Simulation summary

r2SCAN+rVV10 predicts that K5NaO2Se (P4/mmm) has a hull distance of 50 meV/atom, a cohesive energy of 2.79 eV atom⁻¹ and a D_calc of 2.10 g cm⁻³.
r2SCAN+U predicts that LaFeWO6 (Pc, monoclinic) has a hull distance of 116 meV/atom and a D_calc of 6.76 g cm⁻³.
r2SCAN+rVV10 predicts that LiTlZnTe2 (C2/m, monoclinic) has a hull distance of 42 meV/atom, a cohesive energy of 2.76 eV atom⁻¹, a D_calc of 6.26 g cm⁻³ and a ΔHf (incl. SOC) of -0.595 eV atom⁻¹.
r2SCAN+rVV10 predicts that Cs5PtO2Se (P4/mmm, tetragonal) has a hull distance of 3 meV/atom, a cohesive energy of 3.23 eV atom⁻¹, a D_calc of 4.96 g cm⁻³ and a ΔHf (incl. SOC) of -1.182 eV atom⁻¹.
r2SCAN+rVV10 gives C20H18N4O12S2 (P-1) a hull distance of 194 meV/atom, a cohesive energy of 5.04 eV atom⁻¹ and a D_calc of 1.76 g cm⁻³.
DFT (r2SCAN) gives Ho6OsO12 (R-3) (remark: 4f levels left out) a hull distance of 0.0 meV/atom, a D_calc of 9.08 g cm⁻³, a net magnetic moment excluding 4f moments of 0.00 μB per formula unit and a ΔHf (incl. SOC) of -3.380 eV atom⁻¹.
r2SCAN+rVV10 gives C17H16ClCuN3O2 (P21, monoclinic) a hull distance of 193 meV/atom, a cohesive energy of 5.01 eV atom⁻¹ and a D_calc of 1.63 g cm⁻³.
r2SCAN+rVV10 predicts that Cs2Er2PaS6 (C2/m, monoclinic) (remark: 4f levels left out) has a hull distance of 0.0 meV/atom, a D_calc of 5.01 g cm⁻³, a net magnetic moment excluding 4f moments of 1 μB per formula unit and a ΔHf (incl. SOC) of -2.100 eV atom⁻¹.